Within DFT-r2SCAN, Al1 F6 In2 Tl1 in I4/mmm is found to have a cell volume (20 atoms) of 349.8 Å³.
Within r2SCAN+rVV10, Cl1 Ga1 Se1 in Pnnm is found to have a cell volume of 300.2 Å³, a number of formula units Z of 4 and a volume per atom of 25.02 Å³.
Mn1 Ni1 Sr1 Zn1 in R3m was studied in MACE-MPA-0 (machine-learned potential), where its cell volume (hexagonal axes, Z = 3) equals 261.9 Å³.
Ba1 Cs1 F3 in R3c was studied in PET-MAD-S 1.6 (machine-learned potential), where its cell volume (hexagonal axes, 30 atoms) equals 747.3 Å³.
C2HN3Cl4 in P21/m was studied in r2SCAN+D3, where its cell volume (Z = 2) equals 399.4 Å³.
Within PBE+D3(BJ)-ATM, In2Al2P3As in Cmm2 is found to have a cell volume (16 atoms) of 374.5 Å³.
F1 Fe1 O3 V1 in Cmc21 was studied in PBE+U, where its cell volume equals 267.6 Å³ and its number of atoms in the cell equals 24.
Within r2SCAN+rVV10, Eu2 Ge2 O1 S6 Zn1 in P-421m is found to have a cell volume (24 atoms) of 529.9 Å³ and a volume per atom of 22.08 Å³.